First-principles data

triclinic ZnAlPO in No. 1
functional: r2SCAN+rVV10
net moment per formula unit: 0.00 μB

orthorhombic MnPd₂ in No. 71
functional: r2SCAN
remark: not the ground state
M_tot per f.u.: 4.68 μB

EuMgGe in Pnma
functional: r2SCAN
total magnetic moment per formula unit: 7.00 μB

monoclinic Li₂Ni₂MnO₅ in No. 12
functional: r2SCAN+U
magnetic moment: 0.00 μB per formula unit

orthorhombic ScCoPtAg in No. 47
functional: PBEsol
remark: another spin order may be lower
net moment per formula unit: 0.77 μB

rhombohedral AgRuO₃ in No. 167
functional: PBE
total magnetic moment per formula unit: 0.00 μB

monoclinic Y₂CoRhB₄ in No. 11
functional: r2SCAN
magnetic moment per formula unit: 0.00 μB

hexagonal Pd₂ZrAl in No. 194
functional: r2SCAN
net magnetic moment: 0.00 μB per formula unit